LuAu4Sn in P6/mmm
functional: r2SCAN meta-GGA
unit cell volume: 121.2 Å³
number of formula units Z: 1

Sn2CaSb2 in P-3m1
functional: TPSS
conventional cell volume (5 atoms): 161.2 Å³

orthorhombic BaBr2 in Pnma
functional: DFT (PBEsol)
volume of the conventional unit cell: 392.9 Å³
number of atoms in the cell: 12

SnCdBr6 in P3
functional: DFT (PBEsol)
unit cell volume (24 atoms): 729.6 Å³

Ga2SiO5 in Cmcm
functional: MACE-MPA-0 (machine-learned potential)
unit cell volume (32 atoms): 329.2 Å³

Hf8C4N3 in C2/m
functional: r2SCAN+rVV10
unit cell volume (Z = 2): 383.4 Å³

SnCaF6 in R-3
functional: r2SCAN0
cell volume (hexagonal axes, 24 atoms): 432.7 Å³

MoW in Imma
functional: PET-MAD-S 1.6 (machine-learned potential)
volume of the unit cell: 127.1 Å³
number of atoms in the cell: 8